RbTlNiCl6 [P312] by r²SCAN+U+rVV10 => electron effective mass 1.40 m_e
Na2(BF4)F [I41/amd] by r2SCAN => electron effective mass 0.65 m_e
HgICl2 [P-1, #2] by r²SCAN+rVV10 => electron effective mass 0.11 m_e
PoSe2 [C2/m, #12] by HLE17 (remark: doubtful) => electron effective mass 0.19 m_e
CsNdNb2O7 [Pmc2_1, #26] by r2SCAN => electron effective mass 0.94 m_e
CaZnP [C2/m, #12] by HSE12s => electron effective mass 0.46 m_e
CaSrSTe [R3m] by MS1 => electron effective mass 0.41 m_e
Ga7BN8 [Cm] by r2SCAN => electron effective mass 0.24 m_e
Na2LaAtO6 [R-3, #148] by r2SCAN => electron effective mass 0.85 m_e
Cu2AlGaO4 [P-3m1], 1 + 1 superlattice by WC => electron effective mass 0.53 m_e
BiCu2O2(PO4) [Pnma] by r2SCAN => electron effective mass 9.60 m_e
Al2Si4Se11 [P-1, #2] by rev-vdW-DF2 (remark: doubtful) => electron effective mass 0.29 m_e
Sr2TaO3N [Immm] by r2SCAN => electron effective mass 0.30 m_e
C9H13N5O3 [P-1, #2] by r²SCAN+rVV10 => electron effective mass 8.80 m_e
ScIn3Te6 [R3, #146] by TASK => electron effective mass 0.26 m_e
Ca3GeSe4 [P4/mmm, #123] by TASK => electron effective mass 0.18 m_e
Mg5NiO6 [C2/m, #12] by r²SCAN+rVV10 (remark: doubtful) => electron effective mass 4.66 m_e
C16H16N2O4Zn [P2/c, #13] by r²SCAN+rVV10 => electron effective mass 5.10 m_e
C18H16N2O4 [P-1] by r2SCAN (remark: doubtful) => electron effective mass 3.11 m_e
Ca4P2Te [Fd-3m, #227] by r²SCAN+rVV10 => electron effective mass 0.68 m_e
Tl2NbO3F [I4mm, #107] by r²SCAN+rVV10 => electron effective mass 0.49 m_e
Rb3Sr2PtO6 [C2/m, #12] by r2SCAN => electron effective mass 24.00 m_e
ScHfNO2 [I212121], +2% biaxial strain in the (001) plane by mBEEF => electron effective mass 0.73 m_e
KCN5O2 [Cc, #9], under biaxial strain of -1.5% in the (001) plane, other dimensions fixed by HSE06 (remark: doubtful) => electron effective mass 5.64 m_e
K2PrSmS4 [P2/m, #10] by r²SCAN+rVV10 => electron effective mass 0.59 m_e
Rb2SnBrI3 [Immm, #71] by PBEsol => electron effective mass 0.12 m_e
C16H12Br2F2S2 [P-1] by r²SCAN+rVV10 => electron effective mass 1.40 m_e
TlPdH2F8 [P-1, #2] by r²SCAN+rVV10 => electron effective mass 1.10 m_e
USeBr [P-1, #2] by r²SCAN+rVV10 => electron effective mass 1.80 m_e
CsRbK2Sr4Bi4 [I4mm, #107] by WC => electron effective mass 0.16 m_e
Rb3GaP2 [Ibam, #72] by r²SCAN+rVV10 => electron effective mass 0.21 m_e
Hf3S5Se [Cm, #8] by PBEsol (remark: doubtful) => electron effective mass 0.55 m_e